DFT results

According to DFT-r2SCAN, Fe4AlGe (space group C2/m) has a magnetic moment of 10.04 μB/formula unit.
According to PBE+D2, westerveldite (iron arsenide) has a magnetic moment of 0.00 μB/formula unit.
At the DFT-r2SCAN level, La₂Ni₃Ge (space group No. 166) shows a magnetic moment of 0.00 μB/formula unit.
At the DFT-r2SCAN level, W₄MnSi₂ (space group No. 5) shows a magnetic moment of 0.00 μB/formula unit.
According to r2SCAN+rVV10, CsLi3Si4O10 (space group C2/m) has a magnetic moment of 0.00 μB/formula unit.
According to r2SCAN+U, Ba₂La₂CoW₂O₁₂ (space group No. 166) has a magnetic moment of 3.00 μB/formula unit.
At the PBE0 level, FeO2 (space group P42nm) shows a magnetic moment of 0.00 μB/formula unit.
At the DFT-r2SCAN level, AuGa₉ (space group No. 155) shows a magnetic moment of 0.00 μB/formula unit.
At the DFT-r2SCAN level, NaSc2S3 (space group C2/m) shows a magnetic moment of 0.00 μB/formula unit.
At the DFT-r2SCAN level, BaPd₅Ge₃ (space group No. 63) shows a magnetic moment of 0.00 μB/formula unit.
According to DFT-r2SCAN, AuIn₃O₆ (space group No. 2) has a magnetic moment of 0.00 μB/formula unit.
At the DFT-PBE level, SiBPO6 (space group P1) shows a magnetic moment of 0.00 μB/formula unit.
At the DFT-r2SCAN level, MgSn₄Te₅ (space group No. 156) shows a magnetic moment of 0.00 μB/formula unit.
At the DFT-r2SCAN level, AgZnGaTe₃ (space group No. 20) shows a magnetic moment of 0.00 μB/formula unit.
According to DFT-r2SCAN, Be2SiSe4 (space group I-4) has a magnetic moment of 0.00 μB/formula unit.
According to DFT-r2SCAN, CsSrMn₂Sb₄ (space group No. 99) has a magnetic moment of 0.00 μB/formula unit.
According to r2SCAN0, AlSbFe2O6 (space group R3) has a magnetic moment of 0.00 μB/formula unit.
According to DFT-r2SCAN, BaPt₂Zn₃ (space group No. 63) has a magnetic moment of 0.00 μB/formula unit.
According to DFT-r2SCAN, MnCoNi2Ge2 (space group Pmma) has a magnetic moment of 0.00 μB/formula unit.
At the r2SCAN+rVV10 level, Ta₃Ir₃Bi₂ (space group No. 11) shows a magnetic moment of 0.00 μB/formula unit.
According to DFT-r2SCAN, EuSnF₇ (space group No. 14) has a magnetic moment of 6.00 μB/formula unit.
According to r2SCAN+U, Sr₄Nb₃MoO₁₂ (space group No. 229) has a magnetic moment of 1.0 μB/formula unit.
At the DFT-r2SCAN level, NaLi₂Cl₃ (space group No. 36) shows a magnetic moment of 0.00 μB/formula unit.
According to r2SCAN+rVV10, NbVTe2Cl6O2F8 (space group Cm) has a magnetic moment of 0.00 μB/formula unit.
At the DFT-r2SCAN level, zinc indium selenide (space group No. 38) shows a magnetic moment of 0.00 μB/formula unit.
According to DFT-r2SCAN, Zn₃AuInO₅ (space group No. 156) has a magnetic moment of 0.00 μB/formula unit.
According to DFT-r2SCAN, MgNiTe (space group No. 216) has a magnetic moment of 0.00 μB/formula unit.
At the DFT-r2SCAN level, CoCrO₃ (space group No. 161) shows a magnetic moment of 3.0 μB/formula unit.
According to DFT-HSE06, iron(II) perrhenate (space group No. 12) has a magnetic moment of 0.00 μB/formula unit.
At the DFT-r2SCAN level, CsPd₂Si₂ (space group No. 139) shows a magnetic moment of 0.00 μB/formula unit.
According to DFT-PBE, CsBe₂F₅ (space group No. 150) has a magnetic moment of 0.00 μB/formula unit.
According to DFT-PBE, BaGd2O2F4 (space group P-3m1) has a magnetic moment of 0.00 μB/formula unit.